Computed values

r2SCAN run on Y4GaPS2 [P2/m] finished: mean Bader charge (Y) = 1.76 e, mean Bader charge (Ga) = -1.92 e, mean Bader charge (P) = -1.98 e, mean Bader charge (S) = -1.56 e
r²SCAN+rVV10 run on silver aluminum telluride Ag2AlTe3 [Cc] finished: mean Bader charge (Ag) = 0.14 e, mean Bader charge (Al) = 1.97 e, mean Bader charge (Te) = -0.75 e
r2SCAN run on lanthanum iridium germanide LaIrGe [P6_3/mmc] finished: mean Bader charge (La) = 1.60 e, mean Bader charge (Ir) = -1.41 e, mean Bader charge (Ge) = -0.20 e
r2SCAN run on Ca3Cu2Zn [P4/mmm] finished: mean Bader charge (Ca) = 1.29 e, mean Bader charge (Cu) = -1.31 e, mean Bader charge (Zn) = -1.23 e
r2SCAN run on NbRhZn intermetallic [P-62m] finished: mean Bader charge (Nb) = 1.08 e, mean Bader charge (Rh) = -1.05 e, mean Bader charge (Zn) = -0.03 e
r2SCAN run on gold tantalum sulfide AuTaS3 [Pnma] finished: mean Bader charge (Au) = 0.14 e, mean Bader charge (Ta) = 2.11 e, mean Bader charge (S) = -0.75 e
r2SCAN run on Mg2Co3Zn intermetallic [R-3m] finished: mean Bader charge (Mg) = 1.57 e, mean Bader charge (Co) = -0.87 e, mean Bader charge (Zn) = -0.54 e
r2SCAN run on scandium cobalt germanide Sc2Co3Ge5 [C2/c] finished: mean Bader charge (Sc) = 1.58 e, mean Bader charge (Co) = -0.44 e, mean Bader charge (Ge) = -0.37 e
r²SCAN+rVV10 run on LiH2SeI [Pmma] finished: mean Bader charge (Li) = 0.91 e, mean Bader charge (H) = -0.03 e, mean Bader charge (Se) = -0.05 e, mean Bader charge (I) = -0.80 e
r2SCAN run on barium bismuth ruthenium oxide Ba3Bi2RuO9 [P-3c1] finished: mean Bader charge (Ba) = 1.60 e, mean Bader charge (Bi) = 2.09 e, mean Bader charge (Ru) = 2.07 e, mean Bader charge (O) = -1.23 e
r2SCAN run on magnesium palladium silicide Mg6Pd16Si7 [Fm-3m] finished: mean Bader charge (Mg) = 1.62 e, mean Bader charge (Pd) = -0.84 e, mean Bader charge (Si) = 0.53 e
r2SCAN run on La3PdIn11 intermetallic [P4/mmm] finished: mean Bader charge (La) = 1.23 e, mean Bader charge (Pd) = -0.88 e, mean Bader charge (In) = -0.26 e
r2SCAN run on calcium yttrium palladium phosphide CaYPd5P2 [P4/mmm] finished: mean Bader charge (Ca) = 1.34 e, mean Bader charge (Y) = 1.85 e, mean Bader charge (Pd) = -0.47 e, mean Bader charge (P) = -0.41 e
r2SCAN run on In2AsSe [R-3m] finished: mean Bader charge (In) = 0.90 e, mean Bader charge (As) = -0.89 e, mean Bader charge (Se) = -0.91 e
r2SCAN run on Cs2AgP2O7 [Cc] finished: mean Bader charge (Cs) = 0.91 e, mean Bader charge (Ag) = 1.05 e, mean Bader charge (P) = 3.84 e, mean Bader charge (O) = -1.51 e
r2SCAN run on LiLaBe2H8 [P-3] finished: mean Bader charge (Li) = 0.89 e, mean Bader charge (La) = 1.96 e, mean Bader charge (Be) = 1.63 e, mean Bader charge (H) = -0.76 e